Calculated properties

- AlZn2Sc (Cmcm, #63): DFT (r2SCAN) hull distance 46 meV atom⁻¹, cohesive energy Ec 3.00 eV/atom, DOS at the Fermi level 0.40 per eV per atom, band value of the electronic specific heat coefficient 3.72 mJ/(mol K²), mass per unit volume 5.13 g cm⁻³
- Pt3IrTe8 (C2/m): r2SCAN+rVV10 hull distance 0.0 meV atom⁻¹, cohesive energy Ec 4.26 eV/atom, DOS at the Fermi level 0.18 per eV per atom, band value of the electronic specific heat coefficient 5.2 mJ/(mol K²), mass per unit volume 10.01 g cm⁻³, energy of formation including the spin-orbit interaction -0.402 eV/atom